Crystal; Symmetry; Case; Functional; 50% thermal conductivity accumulation frequency [cm⁻¹]; 90% thermal conductivity accumulation frequency [cm⁻¹]
Sr2ZnN2; I4/mmm; at 300 K; r²SCAN; 75; 167